wurtzite BeTe, magnesium atom occupying a beryllium lattice site, growth conditions most conducive to defect formation / r2SCAN with HSE06 band edges / E_f(q = 0, EF = E_VBM) 0.64 eV / E_f(q = -1, EF = E_VBM) 4.09 eV / E_f(q = -2, EF = E_VBM) 6.22 eV